r2SCAN+U predicts that MnRhTeO6 (space group P-31c) has a Mn root mean square displacement (1D RMSD) at 298 K of 0.075 Å, a Rh root mean square displacement (1D RMSD) at 298 K of 0.061 Å, a Te root mean square displacement (1D RMSD) at 298 K of 0.061 Å and an O root mean square displacement (1D RMSD) at 298 K of 0.079 Å.